Simulation summary

cubic CoFe₁₂Ge₃ (space group Pm3̄m), As(Ge), 1 of 6 replaced | LDA | mean density of states in a window of roughly ±0.4 eV centred on EF 1.144 states/eV per atom | spin polarization P close to the Fermi level 0.97 % | total magnetization of the cell 44.05 Bohr magnetons | maximum site-projected spin moment 2.407 Bohr magnetons